First-principles data

compound	functional	remark	Allen-Feldman thermal conductivity at 300 K [W/(m K)]	thermal diffusivity at 300 K [mm²/s]
amorphous Sb49In19Te32	r2SCAN+rVV10	a learned potential made the glass; this method failed its lab check; its conductivities tend to be low	0.170	0.138